## Y3CrPt12 (P4/mmm)
r2SCAN results
shear elastic modulus: 75.1 GPa
Young's modulus (Y): 200 GPa
Poisson's ratio: 0.33
density: 16.6 g/cm^3
hydrostatic bulk modulus: 196 GPa
universal elastic anisotropy (A_U): 0.29

## Ni2Si2Y (I4/mmm)
r2SCAN results
shear elastic modulus: 79 GPa
Young's modulus (Y): 200 GPa